| formula | symmetry | theory | result |
|---|---|---|---|
| B1 KF | - | r²SCAN | unit cell volume (8 atoms) 150.5 Å³ |
| Hg2Sn2As3Sb | C2 | PBEsol | unit cell volume 473.3 Å³; number of formula units Z 2 |
| trigonal Hf6ScGaN | #156 | r²SCAN | unit cell volume 174.7 Å³; number of atoms in the cell 9 |
| monoclinic Ta2Re4W | #12 | PBEsol | unit cell volume (Z = 2) 217.3 Å³ |